crystal & space group & functional & largest spin moment within a sphere [μB] \\
\hline
LaMn3Cr4O12 & Im-3 & r2SCAN+U & 3.39 \\